{"compound": "Co9MnTa2", "space_group": "P4/mmm, no. 123", "method": "DFT (r2SCAN)", "L* value": 81, "a* value": 1, "b*": -2, "metric chroma C*_ab": 2}
{"compound": "Cu2Si", "space_group": "P6_3/mmc, no. 194", "method": "DFT (r2SCAN)", "RMS Fermi velocity v_F,rms [10⁵ m/s]": 8.36, "a-axis plasma frequency [eV]": 6.08, "ħω_p,b [eV]": 6.08, "plasma energy along the c direction [eV]": 7.06}